| compound | symmetry | functional | remark | result |
|---|---|---|---|---|
| ZnHgSe2 | P3m1 | PET-OMat-S (machine-learned potential) | - | unit-cell volume 108.3 Å³; number of atoms in the cell 4 |
| SrCaPd2In4Si2 | C2 | PET-OMAD-S (machine-learned potential) | - | conventional cell volume (20 atoms) 433.6 Å³ |
| KLaO2 | R-3m | PBEsol | - | unit cell volume (hexagonal axes, 12 atoms) 218.5 Å³; volume per atom 18.21 Å³ |
| SbF4I | P4/nmm | LDA | - | cell volume (12 atoms) 211.4 Å³; volume per atom 17.62 Å³ |
| Ti3Co7B2 | R-3m | PBE | - | unit cell volume (hexagonal axes, 36 atoms) 398.2 Å³ |
| Ti3Cu2 | I4/mmm | PBEsol | - | volume of the unit cell (10 atoms) 143.7 Å³ |
| Mg3ZnS4 | R-3m | LDA | - | conventional cell volume (hexagonal axes, 24 atoms) 403.2 Å³ |
| TaV2WO8 | Cmm2 | r²SCAN | not the ground state; doubtful | unit cell volume (24 atoms) 262.8 Å³; volume per atom 10.95 Å³ |
| MgTi3B | Pm-3m | r²SCAN | - | unit cell volume 82.65 Å³; number of formula units Z 1; volume per atom 16.53 Å³ |
| Ag5Sn2 | C2/c | r²SCAN | - | volume of the conventional unit cell 542.1 Å³; number of atoms in the cell 28 |
| Fe2SeS3 | Pm | r²SCAN | - | unit cell volume 85.38 Å³; number of formula units Z 1 |
| TlGaSeTe | Amm2 | PBE | - | conventional cell volume (32 atoms) 964.0 Å³ |
| Ag3Hg2In3Te4Se4 | P2 | HSE06 | - | volume of the conventional unit cell (Z = 1) 503.2 Å³ |
| SrTi3O4 | P-3m1 | r²SCAN+U | - | volume of the conventional unit cell 117.8 Å³; number of atoms in the cell 8; volume per atom 14.73 Å³ |
| IrBe2 | I4/mmm | PBE | - | unit-cell volume 61.02 Å³; number of formula units Z 2 |
| ZnSe | Fm-3m | revPBE | - | cell volume V 158.2 Å³; number of atoms in the cell 8 |
| TiTaMo | I4mm | r²SCAN+rVV10 | - | unit cell volume (6 atoms) 99.48 Å³ |
| Mg2CdTe3 | Cc | r²SCAN+rVV10 | - | unit cell volume (24 atoms) 810.5 Å³; volume per atom 33.77 Å³ |
| Cs2Co2O5 | Cccm | r²SCAN | - | cell volume 735.1 Å³; number of formula units Z 4 |
| WSTe | F-43m | r²SCAN | - | unit cell volume (Z = 16) 1088 Å³; volume per atom 22.67 Å³ |
| Fe3Ni5Zn2 | P4/mmm | PBE | - | unit cell volume (Z = 1) 116.5 Å³; volume per atom 11.65 Å³ |
| MgZnSSe | P3m1 | LDA | - | unit cell volume 86.49 Å³; number of formula units Z 1 |
| olivine-type Mg2SnS4 | - | r²SCAN | - | volume of the unit cell 612.4 Å³; number of atoms in the cell 28 |
| Ga2SbP | P-4m2 | HSE06 | - | unit-cell volume 97.64 Å³; number of formula units Z 1 |
| Ti2InN MAX phase | - | r²SCAN | - | unit cell volume 115.2 Å³; number of formula units Z 2; volume per atom 14.40 Å³ |
| SiO2 | I-42d | LDA | - | cell volume 175.9 Å³; number of atoms in the cell 12; volume per atom 14.66 Å³ |
| Na6SiO | P-6m2 | PBE | - | volume of the conventional unit cell 182.2 Å³; number of atoms in the cell 8 |
| Zr2Te3Se | Cm | PBEsol | - | cell volume (12 atoms) 292.9 Å³; volume per atom 24.41 Å³ |
| Nb3Rh | Fm-3m | PBEsol | - | conventional cell volume 261.4 Å³; number of atoms in the cell 16 |
| CeNi2Al5 | Immm | PBE | - | unit cell volume 268.0 Å³; number of atoms in the cell 16 |
| zinc blende BeSe | F-43m | CAM-B3LYP | - | unit cell volume 136.1 Å³; number of formula units Z 4 |
| AlVO4 | C2/m | r²SCAN+D3(BJ) | - | volume of the conventional unit cell 252.7 Å³; number of formula units Z 4; volume per atom 10.53 Å³ |